{"compound": "TaRuRhNi", "space_group": "Pmmm", "method": "MACE-MPA-0 (machine-learned potential)", "unit-cell volume [Å³]": 56.35, "number of formula units Z": 1, "volume per atom [Å³]": 14.09}
{"compound": "In2TeS2", "space_group": "I4_1md", "method": "r²SCAN+rVV10", "unit-cell volume (Z = 4) [Å³]": 619.6}